At the DFT (r2SCAN) level, CaSiB in P-6m2 shows a theoretical band gap of 0.00 eV.
At the r2SCAN+rVV10 level, Cs3Cd2PuBr9 in P-3m1 shows a theoretical band gap of 0.00 eV.